* Ag₂AlBSe₄ (I-4, No. 82), hole carriers: HSE06 + spin-orbit coupling Seebeck coefficient (1e+18 cm⁻³ doping, 900 K) 777 μV K⁻¹, Seebeck coefficient (1e+19 cm⁻³ doping, 900 K) 578 μV K⁻¹, Seebeck coefficient (1e+20 cm⁻³ doping, 900 K) 381 μV K⁻¹, Seebeck coefficient (1e+21 cm⁻³ doping, 900 K) 187 μV K⁻¹
* Sc₆Mg₅Bi intermetallic (Cmmm, No. 65): r²SCAN electric field gradient V_zz at Bi -5.71 ×10²¹ V/m², η_Q(Bi) 0.14, magnitude of C_Q(Bi) 58.3 MHz, highest ν_NQR(Bi) 9.70 MHz
* KBe₂AsH₂ (Cmcm, No. 63): r²SCAN magnitude of C_Q(Be) 0.250 MHz, highest ν_NQR(Be) 0.127 MHz, electric field gradient V_zz at As 2.46 ×10²¹ V/m², η_Q(As) 0.69, magnitude of C_Q(As) 18.5 MHz, highest ν_NQR(As) 9.97 MHz
* Ba₆AsSe₂Cl₃ (C2/m, No. 12): r2SCAN+rVV10 d_NN(Ba–As) 3.18 Å, d_NN(Ba–Se) 3.22 Å, d_NN(Ba–Cl) 3.26 Å
* Ag₆Ge₂O₇ (P2₁, No. 4): r²SCAN electron effective mass 0.49 m_e
* Sc2Mo2Ge2C (C2/m): r²SCAN formation energy per atom -0.5 eV atom⁻¹
* aragonite (CaCO₃): r²SCAN static ε_r 9 [experiment: static permittivity = 8.67 (aragonite, at 1 MHz)]
* B1 InP: r2SCAN+SOC density of states within about 0.4 eV of the Fermi energy 0.452 states/eV per atom
* Nb6InSb (Pm-3), (100) surface, ending in half a plane of Nb2Sb over Nb: r²SCAN surface energy γ 2.1 J m⁻²
* CsCmMo₂O₈ (Pccm, No. 49): r²SCAN number of 4d electrons per molybdenum atom in filled states 3.4, occupied Mo 4d band center relative to the valence band maximum -4.23 eV, number of 2p electrons per oxygen atom in filled states 4.7, occupied O 2p band center relative to the valence band maximum -2.55 eV
* NaLiY2F8 (Cmcm): r²SCAN calculated density 3.94 g cm⁻³
* zirconium cobalt iridium silicide Zr₂CoIr₃Si₄ (P-4m2, No. 115): r²SCAN formation energy per atom -0.9 eV atom⁻¹
* titanium oxide Ti₂O₃ (Ia-3, No. 206): r²SCAN maximum local magnetic moment 0.69 μB, J_s 0.43 T, abs(P(E_F)) 95 %, energy of the lowest non-ferromagnetic order relative to the ferromagnetic state 33 meV per magnetic atom
* Cs2Pt(SeO3)2 (C2/m): r²SCAN computed direct band gap 2.11 eV, computed band gap with SOC 2.00 eV
* chromium telluride CrTe₃ (P2₁/c, No. 14): r2SCAN+rVV10 convex hull distance ΔE_hull 2 meV/atom, E_coh per atom 3.10 eV atom⁻¹, calculated density 6.18 g cm⁻³, SOC-corrected formation energy -0.281 eV atom⁻¹
* iron molybdenum nitride FeMoN₂ (P6₃/mmc, No. 194), (10-14) facet, top layer N, then FeMo: r²SCAN half the trace of the surface stress tensor (tensile positive) 1.1 N/m